Task: estimate the BLYP result for chalcopyrite cadmium tin phosphide.
Answer: conventional cell volume 445.6 Å³ and number of formula units Z 4

Task: estimate the r²SCAN result for Pd [Fm-3m].
Answer: conventional cell volume 60.20 Å³ and number of atoms in the cell 4

Q: What does GGA-PBEsol give for the Ti-V-Nb compound TiVNb16 [#12]?
A: The conventional cell volume is 618.1 Å³, the number of formula units Z is 2 and the volume per atom is 17.17 Å³.

Task: estimate the vdW-DF-C09 result for Pt2Si [I4/mmm].
Answer: conventional cell volume 93.51 Å³ and number of atoms in the cell 6

Q: What does r²SCAN give for CuMo2O7 (copper molybdenum oxide) [#13]?
A: The conventional cell volume is 912.6 Å³, the number of formula units Z is 6 and the volume per atom is 15.21 Å³.

Q: What does MACE-MPA-0 (machine-learned potential) give for KScZr2O6 (potassium scandium zirconium oxide) [#38]?
A: The conventional cell volume (20 atoms) is 295.2 Å³ and the volume per atom is 14.76 Å³.

Task: estimate the GGA-PBE result for MgZn4O5 (magnesium zinc oxide) [#160].
Answer: conventional cell volume (hexagonal axes, 30 atoms) 370.5 Å³ and volume per atom 12.35 Å³

Task: estimate the GGA-PBEsol result for RuIr [R-3m].
Answer: conventional cell volume (hexagonal axes, 6 atoms) 82.09 Å³

Task: estimate the r²SCAN result for ScAl4CON3 [R3m].
Answer: conventional cell volume (hexagonal axes) 328.5 Å³, number of formula units Z 3 and volume per atom 10.95 Å³

Q: What does LDA give for Pb7S2SeTe4 [R3m]?
A: The conventional cell volume (hexagonal axes) is 1218 Å³ and the number of atoms in the cell is 42.

Task: estimate the r²SCAN+SOC result for Cd2Zn2STe3 [#38].
Answer: conventional cell volume (16 atoms) 468.4 Å³

Q: What does r²SCAN give for barium zirconium borate [#167]?
A: The conventional cell volume (hexagonal axes, 60 atoms) is 789.0 Å³.

Task: estimate the MACE-MPA-0 (machine-learned potential) result for Zr2FeB2 [P4/mbm].
Answer: conventional cell volume (10 atoms) 126.4 Å³ and volume per atom 12.64 Å³

Task: estimate the r²SCAN result for the Sr-Pd-Pt-Al compound Sr2PdPt5Al4 [#65].
Answer: conventional cell volume 438.4 Å³ and number of formula units Z 2

Task: estimate the r²SCAN result for InFeNAs [#156].
Answer: conventional cell volume (4 atoms) 64.03 Å³

Task: estimate the r²SCAN result for In3Ga4Sb7 (indium gallium antimonide) [#160].
Answer: conventional cell volume (hexagonal axes) 1326 Å³ and number of formula units Z 3

Q: What does MACE-MPA-0 (machine-learned potential) give for Al2YLuO6 (aluminum yttrium lutetium oxide) [#6]?
A: The conventional cell volume (10 atoms) is 117.3 Å³ and the volume per atom is 11.73 Å³.

Q: What does r²SCAN+SOC give for Zn2HgBiI3 [Pm]?
A: The conventional cell volume is 277.9 Å³ and the number of atoms in the cell is 7.

Task: estimate the r²SCAN result for MgRuPtIn [P4/mmm].
Answer: conventional cell volume 259.1 Å³, number of atoms in the cell 16 and volume per atom 16.19 Å³

Task: estimate the r²SCAN result for LiAgZnF6 (lithium silver zinc fluoride) [#163].
Answer: conventional cell volume 203.9 Å³ and number of formula units Z 2

Task: estimate the r²SCAN result for Hf2IrN2 [P-3m1].
Answer: conventional cell volume 73.40 Å³ and number of formula units Z 1

Q: What does r²SCAN+D3(BJ) give for YScV2O8 (yttrium scandium vanadium oxide) [#82]?
A: The conventional cell volume (Z = 2) is 263.9 Å³ and the volume per atom is 11.00 Å³.

Task: estimate the r²SCAN result for La2PdGa3Ge4 (lanthanum palladium gallium germanide) [#115].
Answer: conventional cell volume 206.0 Å³, number of formula units Z 1 and volume per atom 20.60 Å³

Q: What does r²SCAN+U give for Li2NiCrO4 (lithium nickel chromium oxide) [#65]?
A: The conventional cell volume is 131.4 Å³ and the number of formula units Z is 2.

Q: What does SevenNet-l3i5 (machine-learned potential) give for In2Hf2O7 (indium hafnium oxide) [#12]?
A: The conventional cell volume (22 atoms) is 343.0 Å³ and the volume per atom is 15.59 Å³.

Task: estimate the GGA-PBEsol result for Hf3VN [Cmcm].
Answer: conventional cell volume (20 atoms) 321.4 Å³ and volume per atom 16.07 Å³

Q: What does HSE12 give for BaNi2P2 (barium nickel phosphide) [#139] (remark: doubtful: it relaxed to a cell whose proportions differ from the given one's by over 8%)?
A: The conventional cell volume is 184.9 Å³ and the number of atoms in the cell is 10.

Task: estimate the GFN1-xTB (tight binding) result for In2Al2BAs2P3 [#8].
Answer: conventional cell volume 417.0 Å³ and number of atoms in the cell 20

Task: estimate the r²SCAN result for SnGe [I212121].
Answer: conventional cell volume (16 atoms) 460.2 Å³

Task: estimate the LDA result for NaLi2SbBr6 [#148].
Answer: conventional cell volume (hexagonal axes) 782.5 Å³ and number of atoms in the cell 30

Task: estimate the SevenNet-l3i5 (machine-learned potential) result for RbKSc2Sb2O [#107].
Answer: conventional cell volume 382.0 Å³ and number of formula units Z 2

Q: What does revTPSS give for MnFe5 [F-43m]?
A: The conventional cell volume is 273.4 Å³, the number of formula units Z is 4 and the volume per atom is 11.39 Å³.